DFT results

At the HSE06 hybrid DFT level, tetragonal Sc2HfGa (P4/mmm, tetragonal) shows an elastic stiffness constant C13 of 71.07 GPa, an elastic stiffness constant C33 of 106.3 GPa, an elastic stiffness constant C44 of 91.93 GPa, a Poisson's ratio (Voigt–Reuss–Hill average) of 0.235, a longitudinal sound speed in the polycrystalline material of 4.825 km/s and a transverse sound velocity vt of the polycrystalline aggregate of 2.838 km/s.
At the DFT (PBEsol) level, rhombohedral Be2CdZnSe4 (R3m, rhombohedral) shows an elastic stiffness constant C13 of 40.01 GPa, an elastic stiffness constant C33 of 141.4 GPa, an elastic stiffness constant C44 of 27.00 GPa, a Poisson's ratio (Voigt–Reuss–Hill average) of 0.296, a longitudinal sound speed in the polycrystalline material of 4.554 km/s and a transverse sound velocity vt of the polycrystalline aggregate of 2.450 km/s.
At the DFT (PBEsol) level, rhombohedral Zn2SeTe (R-3m, rhombohedral) shows an elastic stiffness constant C13 of 50.91 GPa, an elastic stiffness constant C33 of 118.3 GPa, an elastic stiffness constant C44 of 35.23 GPa, a Poisson's ratio (Voigt–Reuss–Hill average) of 0.308, a longitudinal sound speed in the polycrystalline material of 4.089 km/s and a transverse sound velocity vt of the polycrystalline aggregate of 2.153 km/s.
According to DFT (PBEsol), Mg2RuPtCu4 (I4/mmm) has an elastic stiffness constant C13 of 134.1 GPa, an elastic stiffness constant C33 of 187.8 GPa, an elastic stiffness constant C44 of 100.5 GPa, a highest spin moment of any atom of 0.226 Bohr magnetons, a Poisson's ratio (Voigt–Reuss–Hill average) of 0.328 and a longitudinal sound speed in the polycrystalline material of 4.898 km/s.
According to HSE06 hybrid DFT, tetragonal Ag2CuZn (P4mm, tetragonal) has an elastic stiffness constant C13 of 94.14 GPa, an elastic stiffness constant C33 of 101.6 GPa, an elastic stiffness constant C44 of 60.88 GPa, a Poisson's ratio (Voigt–Reuss–Hill average) of 0.373, a longitudinal sound speed in the polycrystalline material of 3.792 km/s and a transverse sound velocity vt of the polycrystalline aggregate of 1.706 km/s.
According to DFT (PBEsol), BaB2SiO6 (R-3) has an elastic stiffness constant C13 of 93.33 GPa, an elastic stiffness constant C33 of 118.6 GPa, an elastic stiffness constant C44 of 35.10 GPa, a Poisson's ratio (Voigt–Reuss–Hill average) of 0.306, a longitudinal sound speed in the polycrystalline material of 6.923 km/s and a transverse sound velocity vt of the polycrystalline aggregate of 3.658 km/s.
At the HSE06 hybrid DFT level, hexagonal NbAg2 (P6/mmm, hexagonal) shows an elastic stiffness constant C13 of 53.60 GPa, an elastic stiffness constant C44 of 38.31 GPa, a Poisson's ratio (Voigt–Reuss–Hill average) of 0.297, a longitudinal sound speed in the polycrystalline material of 4.804 km/s, a transverse sound velocity vt of the polycrystalline aggregate of 2.580 km/s and a Debye temperature from elastic constants of 332.7 K.
At the DFT (PBEsol) level, tetragonal TiIr (P4/mmm, tetragonal) shows an elastic stiffness constant C13 of 186.2 GPa, an elastic stiffness constant C33 of 373.7 GPa, an elastic stiffness constant C44 of 82.77 GPa, a Poisson's ratio (Voigt–Reuss–Hill average) of 0.339, a longitudinal sound speed in the polycrystalline material of 5.205 km/s and a transverse sound velocity vt of the polycrystalline aggregate of 2.569 km/s.